Simulation summary

| compound | space group | method | remark | net magnetic moment [μB/atom] |
|---|---|---|---|---|
| Li3AcBi2 | P-3m1 | r2SCAN | - | 0.00 |
| Ca2Ag3Bi3S8 | R-3m | r2SCAN | - | 0.00 |
| SmTl | Cmcm | PBE | 4f moments left out | 0.00 |
| Cr2TaO6 | C2/m | r2SCAN+U+rVV10 | - | 0.00 |
| RbMgAlF6 | F-43m | r2SCAN0 | - | 0.00 |
| KSrP | P63/mmc | r2SCAN | - | 0.00 |
| Sr2Cd3P | P-3m1 | r2SCAN | - | 0.00 |
| CsBa3GeCl3 | Pm-3m | HSEsol | - | 0.00 |
| HfTiO4 | I-4m2 | r2SCAN | - | 0.00 |
| monoclinic InGaO3 | - | HSE06 | - | 0.00 |
| CaCu2O2 | I41/amd | PBE | - | 0.00 |
| Li2Fe3NbO8 | Cc | r2SCAN+U | - | 0.36 |
| BaS2O7 | P-1 | r2SCAN | - | 0.00 |
| Li6BeO4 | Fd-3m | r2SCAN | - | 0.00 |
| Hg6Ge3S11 | P1 | r2SCAN | - | 0.00 |
| LiSbBr6 | R-3 | HSEsol | - | 0.00 |
| Hf2GaSb3 | P-4m2 | PBEsol | - | 0.00 |
| Cs2Sn2S5 | C2 | r2SCAN+rVV10 | - | 0.00 |
| Cd2B5O9I·H2O | P1 | r2SCAN | - | 0.00 |
| LaRhSe | F-43m | r2SCAN+rVV10 | - | 0.00 |
| YHS | P-6m2 | HSE06 | - | 0.00 |
| SrAl2As2 | R-3m | r2SCAN | - | 0.00 |
| SnF2 | Pbcn | r2SCAN | - | 0.00 |
| PtTeCl | P21/c | r2SCAN+rVV10 | - | 0.00 |